Compound; Symmetry; System; Functional; Remark; Result; experiment
Ba2TbNbO6(001); #87; top layer TbNbO4, then O, from the bulk band edges; r²SCAN; 4f levels left out; surface electron affinity 2.0 eV; -
SrCa2O3(10-10); #164; film 6.0 angstroms in thickness; sX-LDA; -; surface electron affinity 1.3 eV; -
beta-silver metavanadate(100); #8; top layer half a layer of Ag, then O and O, from the bulk band edges; HSE06; -; surface electron affinity 4.4 eV; -
iridarsenite (iridium diarsenide); -; (001) surface, top layer As, then As and Ir, from the bulk band edges; HSE06; -; surface electron affinity 4.1 eV; -
GaSbS3(111); #62; top layer S (out of GaS), then GaS, SbS, Ga (out of GaS) and S, from the bulk band edges; r2SCAN+rVV10; -; surface electron affinity 4.7 eV; -
LiZnPO4·H2O(100); #33; top layer H (out of H2O), then OH (out of H2O), O, Zn and PO, from the bulk band edges; HSE06; -; surface electron affinity 2.0 eV; -
As5P; -; sheet, +0.75% biaxial strain in its plane; LDA; doubtful; electron affinity 4.1 eV; -
Cu3In2GaSe6(001); #5; top layer CuSe, then Ga, from the bulk band edges; r²SCAN; -; surface electron affinity 4.8 eV; -
HgSnSe(11-20); #156; film 4.1 angstroms in thickness; PBEsol; -; surface electron affinity 3.9 eV; -
Bi3(TeO6)(BO3); #173; (10-10) surface, top layer 2 O, then O, from the bulk band edges; HSE06; -; surface electron affinity 3.4 eV; -
Hf3Ni4Sb4(101); #121; top layer Sb, then Ni, from the bulk band edges; r²SCAN; -; surface electron affinity 4.1 eV; -
wurtzite beryllium telluride(21-30); #186; top layer BeTe, then BeTe, from the bulk band edges; r²SCAN; -; surface electron affinity 2.7 eV; -
Rh2O3(II)-type indium oxide(010); -; top layer O, then 2 O, from the bulk band edges; r²SCAN; -; surface electron affinity 6.0 eV; In2O3 (Ia-3): surface electron affinity = 4.5 eV
cadmium sulfide(11-20); #160; top layer CdS, then CdS, from the bulk band edges; r2SCAN+rVV10; -; surface electron affinity 4.8 eV; CdS (P63mc): surface electron affinity = 4.5 eV (n-type)
MgHgTe2(01-18); #160; top layer HgTe (out of MgHgTe2), then MgHgTe2, from the bulk band edges; r2SCAN+rVV10; -; surface electron affinity 5.0 eV; -
La6IrO12(10-11); #148; top layer O, then LaO, from the bulk band edges; HSE06; -; surface electron affinity 3.7 eV; -
AgCd2AlS4(100); #121; film 5.7 angstroms in thickness; LDA; -; surface electron affinity 4.8 eV; -
SrTe3O8(100); #84; top layer half a layer of O, then O and 2 O, from the bulk band edges; r²SCAN; -; surface electron affinity 4.7 eV; -
BaAuBiSe3(001); #11; film 9.1 angstroms in thickness; HSE06; -; surface electron affinity 3.6 eV; -
PZT 40/60(010); #25; top layer half a layer of PbO, then ZrO2, PbO and TiO2, from the bulk band edges; r²SCAN; -; surface electron affinity 3.3 eV; -